Calculated properties

crystal & space group & system & functional & remark & result \\
\hline
AgAuTeS3 & P2_1/m & - & r2SCAN meta-GGA & - & rms displacement at 298 K (Ag, a) 0.178 Å; rms displacement at 298 K (Ag, b) 0.168 Å; rms displacement at 298 K (Ag, c) 0.115 Å; rms displacement at 298 K (Au, a) 0.113 Å; rms displacement at 298 K (Au, b) 0.091 Å; rms displacement at 298 K (Au, c) 0.097 Å \\
RbPbCo2Cl8 & R-3 & - & r2SCAN+U+rVV10 & - & mean Bader charge (Rb) 0.89 e; mean Bader charge (Pb) 1.43 e; mean Bader charge (Co) 1.25 e; mean Bader charge (Cl) -0.60 e \\
Ni5(TeO3)4Br2 & C2/c & - & r2SCAN+U+rVV10 & - & electron mass within layers 11 m_e; electron density of states mass 7.7 m_e; effective density of conduction states at 300 K 5.4e+20 per cm³; distance to the next conduction band of its spin 0.10 eV; hole mass 2.9 m_e; hole mass within layers 2.4 m_e \\
YNiZnSi2 & I-4m2 & - & r2SCAN meta-GGA & - & reflectance (450 nm) 47 %; reflectance (550 nm) 43 %; reflectance (633 nm) 51 %; reflectance (650 nm) 53 % \\
kesterite Cu2ZnSnS4 & - & - & r2SCAN meta-GGA & - & highest polar longitudinal frequency 358 cm-1 \\
C10H4I2O3 & P-1 & - & r2SCAN+rVV10 shifted to the HSE06 gap & - & onset of direct absorption at 1 per μm 3.13 eV; calculated onset above band gap 0.10 eV; onset of direct absorption at 10 per μm 3.25 eV; direct absorption at 589 nm 0.00 per μm; efficiency of an ideal solar cell 0.5 μm thick by direct absorption 3.2 % \\
TiNb5Fe4Pd2 & I4/mmm & - & GAM & - & volume 14.8 Å³ per atom \\
CsSrTaS4 & P21/m & - & r2SCAN+rVV10 & - & field gradient Vzz (Cs) 3.97 ×10²¹ V/m²; field gradient's asymmetry (Cs) 0.51; quadrupole coupling size (Cs) 0.329 MHz; highest NQR line (Cs) 0.069 MHz; field gradient Vzz (Sr) 4.04 ×10²¹ V/m²; field gradient's asymmetry (Sr) 0.42 \\
ScHfZr14 & Amm2 & - & r2SCAN meta-GGA & - & plasma frequency 2.09 eV; rms Fermi velocity 2.05 ×10⁵ m/s; resistivity times mean free path 25.1 ×10⁻¹⁶ Ω m²; lowest plasma frequency 1.95 eV; highest plasma frequency 2.15 eV; resistivity times mean free path along best axis 22.7 ×10⁻¹⁶ Ω m² \\
Ga2S3 & Fddd & - & r2SCAN meta-GGA & - & lowest optical phonon at the zone centre (negative if imaginary) -69.60 cm⁻¹ \\
PtN2 & Pa-3 & uniaxial strain ∥ [001]: +1% & HSE06 hybrid DFT & doubtful & hole mass (harmonic mean over directions) 0.278 m_e \\
Rb2Sc2PaSe6 & C2/m & - & r2SCAN+rVV10 & - & electrons per atom (filled shells, Se 4p) 4.7; band centre from the valence band top (filled shells, Se 4p) -3.24 eV \\
CaPd2Al3 & P6/mmm & - & r2SCAN meta-GGA & - & states at the Fermi level per eV per atom of its element (Ca 3d) 0.54; states at the Fermi level per eV per atom of its element (Pd 4d) 0.26; states at the Fermi level per eV per atom of its element (Al 3p) 0.53 \\
Sr2MgCu3Sn4 & P-4m2 & - & r2SCAN meta-GGA & metallic, and in good metals electrons carry most of the heat & bulk over shear modulus 2.03; longitudinal sound speed 3.98 km/s; transverse sound speed 2.17 km/s; mean sound speed 2.42 km/s; Debye temperature 252 K; minimum lattice thermal conductivity 0.57 W/(m K) \\
TbBi2O4Br & P4/mmm & for T = 600 K & r2SCAN meta-GGA & - & lattice thermal conductivity 3.3 W/(m K); isotopically pure lattice thermal conductivity 3.3 W/(m K); lattice thermal conductivity in 100 nm grains 2.7 W/(m K); lattice thermal diffusivity 1.4 mm²/s; isochoric heat capacity 2.27 MJ/(m³ K); heat capacity weighted anharmonic linewidth percent of frequency 6.3 \\
NaSc3S4 & R-3m & - & DFT (PBEsol) & - & volume 18.3 Å³ per atom \\